KNpCl6 (R-3) by r²SCAN+rVV10 -> cell volume (hexagonal axes) 677.8 Å³, number of formula units Z 3